r2SCAN+rVV10 gives amorphous Ge40Si23S37 (remark: a learned potential made the glass; this method failed its lab check; its conductivities tend to be low) a Allen-Feldman thermal conductivity (100 K) of 0.224 W/(m K), a Allen-Feldman thermal conductivity (150 K) of 0.254 W/(m K), a Allen-Feldman thermal conductivity (200 K) of 0.268 W/(m K), a Allen-Feldman thermal conductivity (250 K) of 0.276 W/(m K), a Allen-Feldman thermal conductivity (400 K) of 0.286 W/(m K) and a Allen-Feldman thermal conductivity (500 K) of 0.288 W/(m K). r2SCAN+rVV10 gives amorphous silicon calcium oxide (Si0.85Ca0.15O1.85) (remark: a learned potential made the glass; this method failed its lab check; its conductivities tend to be low) a Allen-Feldman thermal conductivity (600 K) of 1.07 W/(m K). r2SCAN+rVV10 predicts that amorphous aluminum zirconium tantalum oxide (Al0.56Zr0.39Ta0.05O1.745) (remark: a learned potential made the glass; this method failed its lab check; its conductivities tend to be low) has a Allen-Feldman thermal conductivity (600 K) of 1.34 W/(m K). r2SCAN+rVV10 predicts that amorphous Sb25Se75 (remark: this method failed its lab check; its conductivities tend to be low) has a Allen-Feldman thermal conductivity (100 K) of 0.139 W/(m K), a Allen-Feldman thermal conductivity (150 K) of 0.146 W/(m K), a Allen-Feldman thermal conductivity (200 K) of 0.148 W/(m K), a Allen-Feldman thermal conductivity (250 K) of 0.150 W/(m K), a Allen-Feldman thermal conductivity (400 K) of 0.151 W/(m K) and a Allen-Feldman thermal conductivity (500 K) of 0.152 W/(m K). r2SCAN+rVV10 predicts that amorphous zinc indium aluminum oxide (Zn0.49In0.39Al0.12O1.255) (remark: a learned potential made the glass; this method failed its lab check; its conductivities tend to be low) has a Allen-Feldman thermal conductivity (100 K) of 0.421 W/(m K), a Allen-Feldman thermal conductivity (150 K) of 0.546 W/(m K), a Allen-Feldman thermal conductivity (200 K) of 0.632 W/(m K), a Allen-Feldman thermal conductivity (250 K) of 0.691 W/(m K), a Allen-Feldman thermal conductivity (400 K) of 0.779 W/(m K) and a Allen-Feldman thermal conductivity (500 K) of 0.805 W/(m K). r2SCAN+rVV10 predicts that amorphous indium zinc aluminum oxide (In0.81Zn0.12Al0.07O1.44) (remark: a learned potential made the glass; this method failed its lab check; its conductivities tend to be low) has a Allen-Feldman thermal conductivity (600 K) of 0.878 W/(m K). r2SCAN+rVV10 gives amorphous niobium bismuth oxide (Nb0.73Bi0.27O2.23) (remark: a learned potential made the glass; this method failed its lab check; its conductivities tend to be low) a Allen-Feldman thermal conductivity (600 K) of 0.776 W/(m K). r2SCAN+rVV10 predicts that a-ITO (Sn:In = 65:35) (remark: a learned potential made the glass; this method failed its lab check; its conductivities tend to be low) has a Allen-Feldman thermal conductivity (600 K) of 0.918 W/(m K). r2SCAN+rVV10 predicts that amorphous Si66Zr19Mg15 oxynitride with 35% N (remark: a learned potential made the glass; this method failed its lab check; its conductivities tend to be low) has a Allen-Feldman thermal conductivity (100 K) of 0.441 W/(m K), a Allen-Feldman thermal conductivity (150 K) of 0.640 W/(m K), a Allen-Feldman thermal conductivity (200 K) of 0.783 W/(m K), a Allen-Feldman thermal conductivity (250 K) of 0.888 W/(m K), a Allen-Feldman thermal conductivity (400 K) of 1.07 W/(m K) and a Allen-Feldman thermal conductivity (500 K) of 1.14 W/(m K). r2SCAN+rVV10 predicts that amorphous Sb22Ge14Se64 (remark: a learned potential made the glass; this method failed its lab check; its conductivities tend to be low) has a Allen-Feldman thermal conductivity (100 K) of 0.131 W/(m K), a Allen-Feldman thermal conductivity (150 K) of 0.139 W/(m K), a Allen-Feldman thermal conductivity (200 K) of 0.142 W/(m K), a Allen-Feldman thermal conductivity (250 K) of 0.144 W/(m K), a Allen-Feldman thermal conductivity (400 K) of 0.146 W/(m K) and a Allen-Feldman thermal conductivity (500 K) of 0.146 W/(m K). r2SCAN+rVV10 predicts that amorphous Si92Sr8 oxide (remark: a learned potential made the glass; this method failed its lab check; its conductivities tend to be low) has a Allen-Feldman thermal conductivity (600 K) of 1.07 W/(m K). r2SCAN+rVV10 gives amorphous C42H39Si19 at 1.984 g/cm³ (remark: a learned potential made the glass; this method failed its lab check; its conductivities tend to be low) a Allen-Feldman thermal conductivity (600 K) of 0.818 W/(m K). r2SCAN+rVV10 gives a-Te-Se-Ge (23 at.% Se and 22 at.% Ge, balance Te) (remark: a learned potential made the glass; this method failed its lab check; its conductivities tend to be low) a Allen-Feldman thermal conductivity (600 K) of 0.125 W/(m K). r2SCAN+rVV10 predicts that amorphous lanthanum titanium oxide (La0.64Ti0.36O1.68) (remark: a learned potential made the glass; this method failed its lab check; its conductivities tend to be low) has a Allen-Feldman thermal conductivity (100 K) of 0.406 W/(m K), a Allen-Feldman thermal conductivity (150 K) of 0.548 W/(m K), a Allen-Feldman thermal conductivity (200 K) of 0.649 W/(m K), a Allen-Feldman thermal conductivity (250 K) of 0.719 W/(m K), a Allen-Feldman thermal conductivity (400 K) of 0.828 W/(m K) and a Allen-Feldman thermal conductivity (500 K) of 0.860 W/(m K).